With DFT-PBEsol, we obtain for Mg2Se4Sn (I-42m, tetragonal) a computed minimum direct band gap of 1.569 eV. With rSCAN, we obtain for TaRh2Al3 (P4mm) (remark: doubtful: it includes the strain energy of another functional's geometry) a formation energy of -0.73 eV/atom. Calculations on MgZn7O8 (Cm) with DFT-r2SCAN yield a thermal expansion coefficient along the a axis at 300 K of 2.3 10⁻⁶/K, a linear thermal expansion coefficient αb at 300 K of 4.8 10⁻⁶/K and a c-axis CTE at 300 K of 3.8 10⁻⁶/K. With DFT-r2SCAN, we obtain for AuRh2Zr (P4/mmm, tetragonal) a logarithmic derivative of the magnetic moment with respect to volume of 5.11 and a B of 209 GPa. With DFT-PBEsol, we obtain for Ag2SSnTe3Zn (Cm, monoclinic) (biaxially strained by +2% in the (001) plane) a maximum distance from Zn to its first-shell neighbors of 2.705 angstrom and an out-of-plane strain ε⊥ for the (001) orientation of -2.734 %. Calculations on a LiPd(10-10)/MgAl2O4(110) Schottky contact with r2SCAN+rVV10 with HSE06 band edges (remark: this method failed a lab check: a barrier's change between two metals on one substrate) yield a ΦBn of 2.66 eV and a ΦBp of 4.61 eV. With DFT-HSE06, we obtain for the beta-silver aluminate(110) surface (top layer Ag, then Ag and O, from the bulk band edges) a surface ionization energy of 6.23 eV. With DFT-r2SCAN, we obtain for LiAc2Pt4Si3 (P-4m2) a bare Drude plasma energy of 3.86 eV, a smallest eigenvalue of the unscreened plasma frequency tensor of 2.64 eV, a lowest bulk plasmon energy of 13.37 eV, a Q_LSP (−ε′/ε″) at 633 nm of 0.10, a solar absorptivity of the opaque material of 45 % and a luminous transmittance T_lum for a 10 nm thin film of 38 %. With DFT-r2SCAN, we obtain for Ge6Ir7Mn4 (Im-3m, cubic) a real part ε1 of the complex permittivity for 633 nm light of 16 and an imaginary dielectric function ε2(633 nm) of 16. Calculations on Nb7Ta4 (P-1, triclinic) (external pressure of 6 GPa) with DFT-r2SCAN yield an atomic volume of 17.5 Å³/atom. With DFT-r2SCAN, we obtain for the ullmannite-type BiIrSe(001) surface (thickness t = 9.4 Å) a surface electron affinity χ of 4.57 eV. Calculations on C on O's site next to a vacancy of O in monoclinic ZrO2 (P21/c) with DFT-HSE06 (remark: C_O–v_O(+8) is lower with its parts further apart; the host may rearrange around C_O–v_O(+8); C_O–v_O(+8) may not be converged) yield a metastable (8+/7+) charge transition level above the VBM of 3.00 eV and a metastable (8+/7+) charge transition level below the CBM of 2.21 eV.